Simulation summary

Compound  Symmetry  Functional  Result
BiSbTe3  Pmn2_1  HSE06+D3  cell volume V (Z = 4) 677.9 Å³
HgZnSe2  P3m1  PW91  cell volume V 328.7 Å³; number of formula units Z 3; volume per atom 27.40 Å³
K3PaSn2Te6  C2/m  r2SCAN+rVV10  cell volume V 865.2 Å³; number of formula units Z 2; volume per atom 36.05 Å³
K3Li5S4  P-43m  PET-OMAD-S (machine-learned potential)  cell volume V 270.9 Å³; number of formula units Z 1; volume per atom 22.57 Å³
Ni2GeTe5  R-3m  r2SCAN+rVV10  cell volume V (hexagonal axes, Z = 6) 1156 Å³
Sc3ZrAu4  Im-3m  revTPSS  cell volume V (Z = 2) 308.2 Å³
Ti2V3Ga3  I4/m  DFT-r2SCAN  cell volume V (32 atoms) 480.6 Å³
LuHfIrZn  P4/nmm  DFT-r2SCAN  cell volume V (8 atoms) 150.2 Å³; volume per atom 18.77 Å³
SnZnSe2  R-3m  DFT-PBE  cell volume V (hexagonal axes) 283.9 Å³; number of formula units Z 3; volume per atom 23.66 Å³
Ta4TiNbC2N4  P3m1  MACE-MPA-0 (machine-learned potential)  cell volume V 130.9 Å³; number of formula units Z 1; volume per atom 10.91 Å³
LaSe2 (lanthanum diselenide)  Immm  DFT-PBEsol  cell volume V (Z = 4) 339.5 Å³; volume per atom 28.30 Å³
ZrMoCN  P3m1  DFT-r2SCAN  cell volume V 92.91 Å³; number of atoms in the cell 8
hercynite (iron(II) aluminate)  -  r2SCAN+rVV10  cell volume V 534.8 Å³; number of atoms in the cell 56
ScTaB4  P6/mmm  OFR2  cell volume V 56.60 Å³; number of formula units Z 1
LuNbSe4  P-6m2  optB88-vdW  cell volume V (6 atoms) 150.0 Å³; volume per atom 25.00 Å³
Y2TiMnGa2B  Cm  r2SCAN+rVV10  cell volume V 264.5 Å³; number of atoms in the cell 14
KNO2 (potassium nitrite)  P2_1/c  DFT-r2SCAN  cell volume V 281.3 Å³; number of atoms in the cell 16; volume per atom 17.58 Å³
LiMgGa2AlTe4  P21/c  r2SCAN+rVV10  cell volume V 1073 Å³; number of formula units Z 4
Na4CoO4  Cmcm  r2SCAN+U  cell volume V 491.8 Å³; number of formula units Z 4
SiC  R3m  DFT-r2SCAN  cell volume V (hexagonal axes, 24 atoms) 255.6 Å³
TiMnMo  Imma  DFT-PBEsol  cell volume V 172.1 Å³; number of atoms in the cell 12; volume per atom 14.34 Å³
Cs2Fe2O3Cl2  R32  DFT-PBE  cell volume V (hexagonal axes) 775.4 Å³; number of atoms in the cell 27
Mg4Ta6O19  I23  r2SCAN+rVV10  cell volume V 683.8 Å³; number of atoms in the cell 58
Ag2InGaTe4  I-4  DFT-PBEsol  cell volume V 502.3 Å³; number of formula units Z 2; volume per atom 31.39 Å³